Formula; Space group; Theory; Result
KTP-type KSnO(AsO₄); -; r2SCAN; "mh* (∥ c) 1.4 m0; mh* along b 8.6 m0"
C₁₂H₁₀CoKN₁₀; C2/c; r²SCAN+rVV10; "m* of holes at 9° from the normal to (100) 3.9 m0; mh* (9° from c) 7.3 m0; mh* along b 10 m0"
BaMn2(P2O7)2; P-1; r²SCAN+U; "hole effective mass mh* at 10° to the [11̄0] axis 6.6 m0; hole effective mass mh* at 9° to the [111̄] axis 8.1 m0; hole effective mass mh* at 5° to the [111] axis 12 m0"
LiNpTi₂O₈; C2/m; r2SCAN; "m* of holes at 20° from the normal to (100) 1.1 m0; mh* along b 2.3 m0; mh* (20° from c) 2.3 m0"
C₃H₈ON₂; Fdd2; r²SCAN+rVV10; "mh* along a 1.2 m0; mh* (∥ c) 5.7 m0; mh* along b 8.8 m0"
Ni₃(SeO₃)₃·H₂O; P1̄; r²SCAN+U; "mh at 6° to the (001) plane normal 12 m0; effective mass of holes at 18° to the ac-plane normal 43 m0"
C11H18N2Sn; P-1; r²SCAN+rVV10; "hole effective mass mh* at 2° to the [11̄1̄] axis 2.8 m0; hole effective mass mh* at 11° to the [011̄] axis 44 m0"
InGaSnO5; P2/m; r2SCAN; "mh* along b 6.4 m0; m* of holes at 12° from the normal to (100) 14 m0; mh* (12° from c) 27 m0"